Simulation summary

Compound & Space group & System & Theory & Remark & Result \\
\hline
Sc$_3$Rh$_4$Zn (10-10) & R-3m, #166 & 6.4 Å slab & HISS & - & calculated bandgap energy 0.00 eV \\
TlYSe$_2$ & P6$_3$/mmc, #194 & - & r2SCAN & - & bandgap (r2SCAN, SOC not included) 1.51 eV \\
Ti2Ge & I4/mcm & - & r2SCAN & - & lattice parameter a 6.183 Å; lattice parameter c 5.066 Å \\
K2TeCl4 & I4/mmm & - & r2SCAN+rVV10 & - & electron band mass 0.82 m0 \\
Cu$_4$NiSi$_2$S$_7$ & P1, #1 & neutral Cu monovacancy (V$_\text{Cu}$), under Cu-rich growth conditions, 1a site at x = 0.42, y = 0.85, z = 0.3 & r2SCAN & - & E$_{form}$ 0.52 eV \\
Pd$_8$Cd$_5$Au$_3$Bi$_2$ & Cm, #8 & - & PBEsol & - & E$_{form}$ -0.23 eV per atom \\
Ca$_2$InAlO$_5$ & Cmc2$_1$, #36 & - & r2SCAN & - & 5s orbital population per In atom (occupied states) 0.6; centre of gravity of the occupied In 5s states with respect to the top of the valence band -4.78 eV; 5p orbital population per In atom (occupied states) 0.8; centre of gravity of the occupied In 5p states with respect to the top of the valence band -2.85 eV; 3p orbital population per Al atom (occupied states) 0.7; centre of gravity of the occupied Al 3p states with respect to the top of the valence band -3.36 eV \\
Ta$_2$GaC MAX phase & - & - & r2SCAN & - & intrinsic resistivity at 300 K 19.5 μΩ-cm \\
Ba$_3$As$_2$P & P-62m, #189 & - & r2SCAN with spin–orbit coupling & The undoped crystal's own electrons and holes change the coefficient by 10 μV/K or more up to 10¹⁸ per cm³ at 600 K and up to 10²⁰ at 900 K, and the second set's often at heavier doping and lower temperature too. Those values, of which some even have their sign reversed, hang on the gap, and on giving electrons and holes the same relaxation time. r2SCAN usually makes a gap too narrow. HSE06 gives these bands a gap of 0.91 eV & relaxation-time-normalized electrical conductivity of the undoped crystal parallel to the a axis at 300 K 7.7e-06 ×10¹⁸ per Ω m s; relaxation-time-normalized electrical conductivity of the undoped crystal parallel to the a axis at 600 K 0.0075 ×10¹⁸ per Ω m s; relaxation-time-normalized electrical conductivity of the undoped crystal parallel to the a axis at 900 K 0.094 ×10¹⁸ per Ω m s; undoped electrical conductivity over relaxation time along the c axis at 300 K 4.7e-05 ×10¹⁸ per Ω m s; undoped electrical conductivity over relaxation time along the c axis at 600 K 0.058 ×10¹⁸ per Ω m s; undoped electrical conductivity over relaxation time along the c axis at 900 K 0.86 ×10¹⁸ per Ω m s \\
Li$_2$P$_2$S$_6$ & C2/m, #12 & - & r2SCAN & - & Li-site V$_{zz}$ 0.155 ×10²¹ V/m²; quadrupole asymmetry parameter for lithium 0.11; unsigned quadrupole coupling constant (QCC) of Li 0.150 MHz; maximum lithium nuclear quadrupole resonance (NQR) frequency 0.075 MHz; P-site V$_{zz}$ -4.36 ×10²¹ V/m²; quadrupole asymmetry parameter for phosphorus 0.62 \\
Hf2Ga3Al & Cmmm & - & r2SCAN & - & density 9.54 g/cm³; decomposition energy ΔE$_d$ (compound minus competing phases) 26 meV per atom; cohesive energy E$_c$ 4.62 eV per atom; density of states at the Fermi level 0.29 per eV per atom \\
CrSiS3 & R-3 & - & r2SCAN+rVV10 & - & layer height h from lowest to highest nucleus 3.11 Å; single-layer strain on separation from the parent crystal -0.2 %; interlayer distance in the bulk crystal 6.28 Å; closest interlayer contact distance 3.71 Å \\
lanthanum dititanate (La$_2$Ti$_2$O$_7$) & Cmc2$_1$, #36 & n-type carriers & r2SCAN with spin–orbit coupling & - & Seebeck coefficient at 900 K and a carrier concentration of 1e+18 cm⁻³ -749 μV/K; Seebeck coefficient at 900 K and a carrier concentration of 1e+19 cm⁻³ -550 μV/K; Seebeck coefficient at 900 K and a carrier concentration of 1e+20 cm⁻³ -354 μV/K; Seebeck coefficient at 900 K and a carrier concentration of 1e+21 cm⁻³ -167 μV/K \\
MgPt$_4$Cu$_3$ & Pmma, #51 & - & r2SCAN & - & 5d orbital population per Pt atom (occupied states) 9.2; E$_F$-referenced center of mass of the occupied Pt 5d partial DOS -3.04 eV; 3d orbital population per Cu atom (occupied states) 9.7; E$_F$-referenced center of mass of the occupied Cu 3d partial DOS -2.35 eV \\
HfPd$_2$Au$_4$ & C2/m, #12 & - & r2SCAN & - & Hf-site V$_{zz}$ 6.52 ×10²¹ V/m²; unsigned quadrupole coupling constant (QCC) of Hf 532 MHz; maximum hafnium nuclear quadrupole resonance (NQR) frequency 113 MHz; Pd-site V$_{zz}$ -6.50 ×10²¹ V/m²; quadrupole asymmetry parameter for palladium 0.67 \\
C$_7$H$_7$NO$_2$S & P2$_1$/c, #14 & - & r2SCAN+rVV10 & - & average net Bader charge per C atom -0.03 e; average net Bader charge per H atom 0.10 e; average net Bader charge per O atom -0.53 e; average net Bader charge per N atom 0.30 e; average net Bader charge per S atom 0.28 e \\
pyrite-type osmium disulfide & Pa-3, #205 & - & HSE06 with spin–orbit coupling & - & undoped electrical conductivity over relaxation time at 600 K 0.018 ×10¹⁸ per Ω m s; undoped electrical conductivity over relaxation time at 900 K 0.28 ×10¹⁸ per Ω m s \\
CsFeI4 & Ccce & - & r2SCAN+U+rVV10 & - & ΔE$_{hull}$ 70 meV per atom; density 3.94 g/cm³; heat of formation with spin-orbit effects included -0.764 eV per atom \\
SrSc2Mg9 & R-3m & - & r2SCAN & - & bulk modulus K 39 GPa \\
ordered Sc$_2$Se$_{2.5}$S$_{0.5}$ & Pm, #6 & - & PBEsol & - & polycrystalline longitudinal sound velocity 4.199 km/s; isotropic aggregate V$_S$ 2.384 km/s; Θ$_D$ (elastic) 276.4 K \\
Cs$_3$Ag$_2$CdBr$_9$ & P-3m1, #164 & - & r2SCAN+rVV10 & - & CIELAB lightness L* 21; a* value 31; CIE b* -12; CIELAB chroma C* 33 \\
ThIr$_2$CdBi$_2$ & P-4m2, #115 & - & r2SCAN+rVV10 & - & shear elastic modulus 34 GPa; Young's modulus 92 GPa \\
Li$_5$Ag & C2/m, #12 & - & PBEsol & - & net magnetic moment μ 0.00 μB per atom \\
Mn$_5$Ru & Amm2, #38 & - & SevenNet-0 (machine-learned potential) & - & G$_{VRH}$ 57.63 GPa; VRH Young's modulus 161.9 GPa; VRH Poisson's ratio 0.404; polycrystalline longitudinal sound velocity 6.232 km/s; isotropic aggregate V$_S$ 2.499 km/s; Θ$_D$ (elastic) 375.9 K \\
In2VCl2F2 & C2/m & - & r2SCAN+U+rVV10 & - & m*$_e$ (∥ layers) 0.46 m0; DOS effective mass m$_d$* of the conduction band 1.9 m0; effective density of states at the conduction band edge at 300 K 6.8e+19 cm⁻³; splitting between the lowest CB and the next like-spin CB 0.55 eV; hole effective mass m$_h$* 5.1 m0; hole effective mass parallel to the layers 4.2 m0 \\
ordered Sr$_{0.5}$Ca$_{1.5}$Ge & Pmc2$_1$, #26 & n-type carriers & r2SCAN with spin–orbit coupling & The undoped crystal's own electrons and holes change the coefficient by 10 μV/K or more up to 10¹⁸ per cm³ at 900 K, and the second set's often at heavier doping and lower temperature too. Those values hang on the gap, and on giving electrons and holes the same relaxation time. r2SCAN usually makes a gap too narrow. HSE06 gives these bands a gap of 0.81 eV & Seebeck coefficient at 900 K and a carrier concentration of 1e+18 cm⁻³ -346 μV/K; Seebeck coefficient at 900 K and a carrier concentration of 1e+19 cm⁻³ -361 μV/K; Seebeck coefficient at 900 K and a carrier concentration of 1e+20 cm⁻³ -205 μV/K; Seebeck coefficient at 900 K and a carrier concentration of 1e+21 cm⁻³ -110 μV/K \\
Sr2Cu2SbP & P-6m2 & - & r2SCAN & - & N(E$_F$) 0.10 per eV per atom \\
Be$_4$PoTe$_3$ & P-43m, #215 & H interstitial defect (H$_\text{i}$) & the study of a defect (r2SCAN, against HSE06's band edges) & - & mid-gap defect formation energy in the most favourable chemical-potential limit 1.83 eV \\
YNi3AlB & P6/mmm & - & r2SCAN & - & Fermi-level DOS projected onto Y 4d orbitals (per eV per Y atom) 0.66; Fermi-level DOS projected onto Ni 3d orbitals (per eV per Ni atom) 0.65; Fermi-level DOS projected onto Al 3p orbitals (per eV per Al atom) 0.31; Fermi-level DOS projected onto B 2p orbitals (per eV per B atom) 0.33 \\
PtSnTe & Pca2$_1$, #29 & - & r2SCAN & - & D(E$_F$) with spin-orbit interaction 0.007 per eV per atom \\
HfZrZnIn & I4/mmm & at 15 GPa & r2SCAN & - & mean atomic volume 17.7 A^3/atom \\
Gd3ZrO & Pm-3m & - & r2SCAN & - & Fermi-level DOS projected onto Gd 5d orbitals (per eV per Gd atom) 0.76; Fermi-level DOS projected onto Gd 4f orbitals (per eV per Gd atom) 0.050; Fermi-level DOS projected onto Zr 4d orbitals (per eV per Zr atom) 1.36; Fermi-level DOS projected onto O 2p orbitals (per eV per O atom) 0.050 \\